According to DFT-r2SCAN, tetragonal InTe (No. 140) has an E_f of -0.4 eV atom⁻¹. In the lab, it shows a formation enthalpy of -17.2 kcal/mol (298 K).
At the DFT-r2SCAN level, ZrVAg (P4/nmm) shows an E_f of 0.0 eV atom⁻¹.
At the DFT-r2SCAN level, B2HO9P2Rb (No. 14) shows a K0 of 37 GPa.
At the DFT-r2SCAN level, Al2C3N6 (No. 167) shows an αe of 2.16, a polaron binding energy E_pol (electron) of 188 meV, an electron-polaron mass m_pol of 1.5 m_e, a hole–LO-phonon Fröhlich coupling αh of 3.95, a h⁺ polaron binding energy of 355 meV and a h⁺ polaron eff. mass of 7.5 m_e.
According to r2SCAN+rVV10, a-Si0.7Mg0.3O0.523N0.785 (remark: a learned potential made the glass) has a harmonic heat capacity at 500 K of 0.992 J/(g K) and a harmonic heat capacity at 600 K of 1.06 J/(g K).
According to r2SCAN+rVV10, a NbIr3(111)/Ti3Al(0001) stack has an interface separation energy of 5.86 J m-2, a shortest interatomic distance across the interface of 2.58 angstrom and a ΔΦ (NbIr3 relative to Ti3Al) of 0.84 eV.
At the DFT-HSE06 level, the Cl_i defect in a-Al25Hf12.5O62.5 (mean over sites) (remark: this method missed its lab check; a learned potential made the glass) shows a vertical (Franck–Condon) +1 → 0 transition level above the VBM of 5.42 eV, a vertical charge transition level below the CBM, charge +1 to 0 of 0.31 eV, a vertical (Franck–Condon) 0 → -1 transition level above the VBM of 3.14 eV and a vertical charge transition level below the CBM, charge 0 to -1 of 2.49 eV.
At the DFT-r2SCAN level, Ca3Ni4Zn4 (No. 217) shows a shear modulus G of 30.9 GPa, a Young's modulus (Y) of 81.9 GPa, a Poisson ratio (ν) of 0.33, a ρ of 5.20 g cm⁻³, a bulk modulus of elasticity of 78.2 GPa and a universal elastic anisotropy (AU) of 0.02.